With vdW-DF3-opt2, we obtain for Zr6PtAl2 (P-62m) a unit cell volume (Z = 1) of 185.5 Å³.
With PET-MAD-S 1.6 (machine-learned potential), we obtain for orthorhombic TiGeSi (F222, orthorhombic) a unit cell volume of 356.0 Å³, a number of formula units Z of 8 and a volume per atom of 14.83 Å³.
Calculations on cubic ordered In0.75Al0.25N (P-43m, cubic) with DFT-PBEsol yield a unit cell volume (8 atoms) of 112.0 Å³ and a volume per atom of 14.00 Å³.
With DFT-PBEsol, we obtain for orthorhombic lead hafnium zirconium oxide Pb3HfZr2O9 (Cmmm, orthorhombic) a unit cell volume (30 atoms) of 423.5 Å³.
With DFT-PBEsol, we obtain for trigonal indium gallium aluminum phosphide InGaAl4P6 (P3m1, trigonal) a unit cell volume (12 atoms) of 253.8 Å³.
Calculations on α-stannous oxide with rev-vdW-DF2 yield a unit cell volume of 71.65 Å³ and a number of formula units Z of 2.
With DFT-r2SCAN, we obtain for MoW2 (Immm) a unit cell volume of 97.47 Å³ and a number of atoms in the cell of 6.
With PET-OMAD-S (machine-learned potential), we obtain for tetragonal intermetallic Zr3Zn (I4/mmm, tetragonal) a unit cell volume of 158.5 Å³ and a number of atoms in the cell of 8.
Calculations on monoclinic Rb3LuGe3O9 (C2, monoclinic) with DFT-r2SCAN yield a unit cell volume of 577.0 Å³ and a number of atoms in the cell of 32.
Calculations on HfAl2Si (I4/mmm) with SevenNet-l3i5 (machine-learned potential) yield a unit cell volume (8 atoms) of 134.0 Å³ and a volume per atom of 16.75 Å³.
Calculations on tetragonal holmium iron boride HoFe2B2 (I4/mmm, tetragonal) with DFT-r2SCAN yield a unit cell volume (10 atoms) of 115.6 Å³ and a volume per atom of 11.56 Å³.
With DFT-PBEsol, we obtain for Sc5GeS5 (C2/m) a unit cell volume (22 atoms) of 419.8 Å³.
With DFT-r2SCAN, we obtain for Ti3Pd (Pm-3n) a unit cell volume of 129.1 Å³, a number of formula units Z of 2 and a volume per atom of 16.14 Å³.
With DFT-HSE06, we obtain for SrSi2O5 (Cmce) a unit cell volume of 657.3 Å³ and a number of formula units Z of 8.
With PET-OMat-S (machine-learned potential), we obtain for orthorhombic barium strontium titanium oxide Ba2SrTi3O9 (Cmm2, orthorhombic) a unit cell volume of 393.6 Å³ and a number of formula units Z of 2.
With DFT-PBEsol, we obtain for InGa2P2Sb (Cm) a unit cell volume (24 atoms) of 590.1 Å³.